Simulation summary

Within r2SCAN+rVV10, Al2SnS4 [Pnna, orthorhombic] is found to have a formation energy per atom of -1.0 eV per atom.
NdOCl(001) on a GaAs(100) substrate was studied in r2SCAN+rVV10 with HSE06 band edges (remark: 4f levels left out), where its valence band offset of NdOCl with respect to GaAs equals -3.22 eV and its conduction band offset of NdOCl with respect to GaAs equals 1.41 eV.
Within r2SCAN+SOC, electrons in Ba6TeSe3S2 [C2/m, monoclinic] is found to have a Seebeck coefficient S at T = 600 K and doping concentration 1e+18 cm⁻³ of -588 uV/K, a Seebeck coefficient S at T = 600 K and doping concentration 1e+19 cm⁻³ of -391 uV/K, a Seebeck coefficient S at T = 600 K and doping concentration 1e+20 cm⁻³ of -201 uV/K and a Seebeck coefficient S at T = 600 K and doping concentration 1e+21 cm⁻³ of -60 uV/K.
Within HSE03, Fe2NiB2 [P2/m, monoclinic] is found to have a magnetic moment of 1.2 μB/atom.
RbGe [I41/acd, tetragonal] was studied in r2SCAN shifted to the HSE06 gap, where its ordinary refractive index at 589 nm equals 3.71 and its refractive index n_c at 589 nm equals 3.73.
Within r2SCAN+rVV10, Se0.52Te0.3In0.11Ag0.07 glass (remark: a learned potential made the glass; its conductivities tend to be high) is found to have a Cahill-Pohl lower limit to the thermal conductivity at 300 K of 0.29 W m⁻¹ K⁻¹, a high-temperature minimum thermal conductivity (Cahill model) of 0.29 W m⁻¹ K⁻¹, a speed of sound (longitudinal) of 2.45 km/s and a shear-wave velocity V_S of 1.29 km/s.
Within r²SCAN, La2CF [R3m, rhombohedral] is found to have a DOS at the Fermi level of 0.46 per eV per atom.
Mn2Pt9Ga [P4/mmm] was studied in r²SCAN, where its worst-axis resistivity scaling figure of merit ρ_0 × λ equals 12.0 ×10⁻¹⁶ Ω m² and its spin polarization P of the electric current equals 9 %.
Within r²SCAN, Sc2O2Se [P-3m1, trigonal] is found to have a magnetic moment of 0.0 μB/atom.
Within r²SCAN, Sr2SeF2 [I4/mmm] is found to have a pressure coefficient of the band gap dE_g/dP of 38.1 meV/GPa, a calculated band-gap deformation potential dE_g/d ln V of -2.10 eV, a calculated dE_g^dir/d ln V of -1.70 eV and a bulk modulus (K) of 55.2 GPa.
Within r²SCAN, Pt2Au3 [R-3m, rhombohedral] is found to have a reflectance at 450 nm of 59 %, a reflectance at 550 nm of 65 %, a reflectance at 633 nm of 68 % and a reflectance at 650 nm of 69 %.
Nb2Mo [I4/mmm, tetragonal] was studied in r²SCAN, where its d_NN(Nb–Mo) equals 2.78 Å.
NaBa2OsO6(111) surface [Fm-3m, cubic] (terminated by a half layer of Na over Ba) was studied in r²SCAN, where its outward displacement of the outermost Na atoms relative to the slab centre equals -0.08 Å.
Within LDA, a sheet of Sc2Sb2Se3Te3 [Cm, monoclinic] (1-layer slab) (remark: doubtful: it includes the strain energy of another functional's geometry) is found to have a formation energy per atom of -0.7 eV per atom.
FePdAs [P4/nmm, tetragonal] was studied in rVV10, where its mean atomic volume equals 15 Å3/atom.
Within r²SCAN, SrThW4Si4C2 [P4/mmm, tetragonal] is found to have an incompressibility of 181 GPa.